Computed values

C₁₂H₃₄Cl₂N₄O₂P₂Pt (P1̄) was studied in r2SCAN+rVV10, where its energy separation ΔE to the next valence band equals 0.00 eV.
Within r2SCAN+rVV10, Y₂SnSe₄ (Cmcm) is found to have an energy separation ΔE to the next valence band of 0.09 eV.
Within DFT (r2SCAN), CsSi (I41/acd) is found to have an energy separation ΔE to the next valence band of 0.00 eV.
Within r2SCAN+rVV10, Tl₂HgSnTe₄ (I4̄2m) is found to have an energy separation ΔE to the next valence band of 0.60 eV.
Within DFT (r2SCAN), Ra₂PbHfO₆ (Fm3̄m) is found to have an energy separation ΔE to the next valence band of 0.00 eV.
monoclinic Y2O3 (C2/m) was studied in DFT (r2SCAN), where its energy separation ΔE to the next valence band equals 0.00 eV.
Cs₂LiInSb₂ (Ibam) was studied in r2SCAN+rVV10, where its energy separation ΔE to the next valence band equals 0.10 eV.
Within DFT (r2SCAN), copper silver selenide (Cm) is found to have an energy separation ΔE to the next valence band of 0.28 eV.
La₂AgCuO₂S₂ (P4̄m2) was studied in DFT (r2SCAN), where its energy separation ΔE to the next valence band equals 0.00 eV.
LiTmIn₂Cl₆ (P2₁/c) was studied in r2SCAN+rVV10, where its energy separation ΔE to the next valence band equals 0.00 eV.
RaSi₄O₉ (P6̄c2) was studied in DFT (r2SCAN), where its energy separation ΔE to the next valence band equals 0.09 eV.
Within r2SCAN+rVV10, potassium hexachloroniobate(V) (C2/c) is found to have an energy separation ΔE to the next valence band of 0.00 eV.
Within DFT (r2SCAN), TlP₂IO₈ (C2/m) is found to have an energy separation ΔE to the next valence band of 0.57 eV.
Within DFT (r2SCAN), monoclinic Nb₁₂WO₃₃ is found to have an energy separation ΔE to the next valence band of 0.01 eV.
C₄H₈N₆ (P2₁/c) was studied in r2SCAN+rVV10, where its energy separation ΔE to the next valence band equals 0.00 eV.
Within DFT (r2SCAN), potassium difluoroiodate (Pca2₁) is found to have an energy separation ΔE to the next valence band of 0.00 eV.
Zn6VO4(PO4)3 (P1) was studied in DFT (r2SCAN), where its energy separation ΔE to the next valence band equals 0.01 eV.
Within r2SCAN+rVV10, CsSrGaS3 (Cmcm) is found to have an energy separation ΔE to the next valence band of 0.00 eV.
C₂H₄N₆O₂ (C2/c) was studied in r2SCAN+rVV10, where its energy separation ΔE to the next valence band equals 0.00 eV.
Within r2SCAN+rVV10, Fr₃KH₄ (Cmmm) is found to have an energy separation ΔE to the next valence band of 0.17 eV.
C₁₆H₁₁ClO₂ (P1̄) was studied in r2SCAN+rVV10, where its energy separation ΔE to the next valence band equals 0.15 eV.
Sm₃ReO₈ (P2₁/c) was studied in DFT (r2SCAN), where its energy separation ΔE to the next valence band equals 0.00 eV.
Cs₂Li₂CeS₄ (C2/m) was studied in r2SCAN+rVV10, where its energy separation ΔE to the next valence band equals 0.34 eV.
C₁₃H₁₅NO₅S (P1̄) was studied in r2SCAN+rVV10, where its energy separation ΔE to the next valence band equals 0.05 eV.